{"formula": "FePS", "sg": "P2_1/c", "case": "temperature: 300", "xc": "Boltzmann equation in r2SCAN", "average κL (r2SCAN, 300 K) [W/m·K]": 53.5, "lowest directional κL at 300 K (r2SCAN, phonon BTE) [W/m·K]": 47.19, "ratio of maximum to minimum directional lattice thermal conductivity at 300 K from the Boltzmann transport equation with the r2SCAN functional": 1.20, "average phonon broadening relative to mode frequency at 300 K from the BTE with the r2SCAN functional [%]": 0.1, "Wigner coherence term as a fraction of the total lattice thermal conductivity at 300 K (r2SCAN, Boltzmann transport) [%]": 0.0}
{"formula": "KInGe2O6", "sg": "C2/c", "xc": "Boltzmann equation in r2SCAN", "average κL (r2SCAN, 300 K) [W/m·K]": 5.23}
{"formula": "half-Heusler TiPtGe", "sg": "F-43m", "case": "temperature: 300", "xc": "Boltzmann equation in r2SCAN", "average κL (r2SCAN, 300 K) [W/m·K]": 27.1}
{"formula": "zircon ThGeO4", "case": "temperature: 300", "xc": "Boltzmann equation in r2SCAN", "average κL (r2SCAN, 300 K) [W/m·K]": 11.17}